DFT results

Task: estimate the r2SCAN result for FePdP in P4/nmm.
Answer: largest atomic moment 1.85 μB, magnetisation 0.00 T, size of the spin polarisation at Fermi level 0.00 % and lead of parallel spins over the best other order -25 meV per magnetic atom

Task: estimate the PET-OMAD-S (machine-learned potential) result for In4NPAs2 in P3m1.
Answer: volume 24.1 Å³/atom

Task: estimate the HSE06 + SOC result for holes in LiAlSi in F-43m.
Answer: highest power factor over relaxation time (300 K) 17 ×10¹⁰ W/(m K² s), highest power factor over relaxation time (600 K) 44 ×10¹⁰ W/(m K² s) and highest power factor over relaxation time (900 K) 76 ×10¹⁰ W/(m K² s)

Task: estimate the GW (G0W0@r2SCAN) result for Li2C2O4 (lithium oxalate) in P21/c.
Answer: theoretical band gap 7.21 eV

Task: estimate the r2SCANh result for ordered SrHf0.5Zr0.5SeS2 in P21/c.
Answer: net magnetic moment 0.00 μB/atom

Task: estimate the r2SCAN result for Sc2Pt4Ga3 in C2/m.
Answer: colour CIELAB (L*) 78, colour CIELAB (a*) 0.00, colour CIELAB (b*) 10 and colour CIELAB (C*) 10

Task: estimate the r2SCAN result for Sc4MoSi3 in I4/mcm.
Answer: interband ε2 (0.5 eV) 57, interband ε2 (0.75 eV) 42, interband ε2 (1 eV) 25, interband ε2 (1.25 eV) 17, interband ε2 (1.5 eV) 17 and interband ε2 (2 eV) 17

Q: What does r2SCAN give for Pd3Pt2Au in P4/mmm?
A: The mean field temperature is 246 K, the Curie Weiss temperature is 241 K and the magnon bandwidth is 516 meV.

Task: estimate the rev-vdW-DF2 result for SnPt3S8 in C2/m (-2.4% biaxial strain in the (100) plane).
Answer: energy relative to the unstrained cell 13.14 meV/atom and mean in-plane stress, positive in tension -4.473 GPa

Task: estimate the r2SCAN result for TaMo3Ga2C2 in P3m1.
Answer: colour CIELAB (L*) 74, colour CIELAB (a*) 7, colour CIELAB (b*) -1 and colour CIELAB (C*) 7

Q: What does r2SCAN give for CoRh3Sb4 in Pm?
A: The states at the Fermi level is 0.39 per eV per atom.

Task: estimate the r2SCAN+rVV10 result for C2H6OS in P21/c.
Answer: field gradient Vzz (O) 16.5 ×10²¹ V/m², field gradient's asymmetry (O) 0.25, quadrupole coupling size (O) 10.2 MHz, highest NQR line (O) 3.02 MHz, field gradient Vzz (S) -19.6 ×10²¹ V/m² and field gradient's asymmetry (S) 0.30

Task: estimate the HSE06 result for fergusonite erbium niobate (remark: 4f levels left out).
Answer: theoretical least direct gap 5.39 eV and theoretical band gap with spin-orbit coupling 5.22 eV

Task: estimate the LDA result for Sr2Cu2HgO2Se2 in I4/mmm.
Answer: volume 17.7 Å³/atom

Q: What does WC give for Al3PAs2 in Immm?
A: The density of states within about 0.2 eV of the Fermi level is 0.371 states/eV per atom.

Q: What does r2SCAN+rVV10 give for Bi4In2S9 in P-3c1?
A: The electron mass (in the ab plane) is 0.23 m_e and the electron mass (along c) is 0.72 m_e.

Q: What does r2SCAN+rVV10 with HSE06 band edges give for the rhombohedral PdCoO2(01-15)/orthorhombic ThS2(001) interface (remark: this method failed a lab check: a barrier's change between two metals on one substrate)?
A: The electron barrier is 0.51 eV and the hole barrier is 1.13 eV.

Q: What does r2SCAN give for K2PdF5 in P4/mmm?
A: The mean Bader basin volume (K) is 20.3 Å³, the mean Bader basin volume (Pd) is 11.6 Å³ and the mean Bader basin volume (F) is 15.6 Å³.

Task: estimate the LDA result for ZnSiN2 (zinc silicon nitride) in I-42d.
Answer: hole mass (harmonic mean over directions) 1.144 m_e

Task: estimate the r2SCAN+U result for Zn7Fe2O10 in R3m.
Answer: theoretical band gap 1.62 eV

Task: estimate the GW (G0W0@r2SCAN) result for Pb2ZnO2I2 in C2/m.
Answer: theoretical smallest direct gap 3.476 eV

Q: What does HSE06 give for cubic GaP(110) covered by tetragonal AgGaS2(110) (remark: this method missed its lab check)?
A: The valence offset (film less substrate) is -0.32 eV and the conduction offset (film less substrate) is -0.26 eV.

Q: What does revPBE give for tetragonal diiron boride?
A: The net magnetic moment is 1.29 μB/atom.
Measurements on it find a saturation moment per atom of 1.28 μB (Al2Cu type, bulk magnetic measurements).

Q: What does r2SCAN give for Ta2Ni3B2 in Cmmm?
A: The electrons per atom (filled shells, Ta 5d) is 4.0, the band centre from the Fermi level (filled shells, Ta 5d) is -3.76 eV, the electrons per atom (filled shells, Ni 3d) is 8.8, the band centre from the Fermi level (filled shells, Ni 3d) is -2.03 eV, the electrons per atom (filled shells, B 2p) is 2.6 and the band centre from the Fermi level (filled shells, B 2p) is -5.26 eV.

Task: estimate the PBEsol result for AlNbO4 in I41md.
Answer: mean electron effective mass 1.63 m_e

Q: What does r2SCAN+rVV10 give for Ba2AuN in R-3m?
A: The mean electron effective mass is 0.27 m_e.

Q: What does r2SCAN give for geikielite (MgTiO3) in R-3?
A: The lowest optical phonon at the zone centre (negative if imaginary) is 226.9 cm⁻¹, the mean lattice thermal conductivity at 300 K is 12.45 W/(m K), the lattice thermal conductivity across the c axis at 300 K is 12.76 W/(m K), the lattice thermal conductivity along the c axis at 300 K is 11.82 W/(m K) and the mean lattice thermal conductivity at 300 K with a single isotope of each element is 12.58 W/(m K).
In the lab, MgTiO3 (R-3) shows a thermal conductivity of 6.7 W/(m K) (ceramic, 298 K, 1.7% porosity) and a thermal conductivity of 7.53 W/(m K) (commercial dielectric ceramic grade).

Task: estimate the HSE06 result for Ca5ZnO6 in C2/m.
Answer: theoretical band gap 5.15 eV

Q: What does r2SCAN give for ordered Hf0.75Zr0.25Rh in R-3m?
A: The colour CIELAB (L*) is 77, the colour CIELAB (a*) is 3, the colour CIELAB (b*) is 20 and the colour CIELAB (C*) is 20.

Task: estimate the r2SCAN result for CaYPd4Ga2 in P-6m2.
Answer: wavelength (dip in reflectance) 400 nm and reflectance (dip in reflectance) 37 %

Task: estimate the r2SCAN result for the (10-13) Ti2Ni3Si surface in P63/mmc.
Answer: surface energy 2.34 J/m2

Q: What does ensemble Monte Carlo (on r2SCAN's valleys corrected by HSE06) give for CsSb2S4 in P-1?
A: The fall of the electrons' velocity between the field of its maximum and twice that field is 19 %, the maximum drift velocity of electrons is 0.83 10⁷ cm/s, the field at which electrons reach 90% of their maximum velocity is 270 kV/cm, the electron mobility along the field by Monte Carlo is 38 cm²/(V s), the mean energy of electrons at 20 kV/cm is 0.041 eV and the mean velocity of electrons over their first 50 nm at 20 kV/cm is 0.07 10⁷ cm/s.